Fr2Se2O5 (space group Cm) | r2SCAN+rVV10 | hole effective mass along c 2.5 m0 | effective mass of holes in the b direction 16 m0 | mh* (⊥ bc plane) 33 m0
non-crystalline O60La20Al20, Li interstitial defect (Li_i), mean over sites | r2SCAN meta-GGA (remark: the same calculation in HSE06 failed its lab check; a learned potential made the glass) | E(+/0) - E_VBM 3.83 eV
IrAg2Cu3 (space group P2/m) | DFT (PBEsol) (remark: without LO-TO splitting) | maximum zone-center phonon frequency (no LO-TO splitting) 239 cm^-1
Ag2Sb2S5 (space group P-1) | r2SCAN meta-GGA | DOS effective mass md* of the conduction band 0.35 m0 | electron effective density of states (Nc) at 300 K 5.2e+18 per cm³ | E_CB2 − E_CB1 0.60 eV | effective mass of holes 0.65 m0 | hole density-of-states effective mass 0.83 m0 | effective density of states in the valence band at 300 K 1.9e+19 per cm³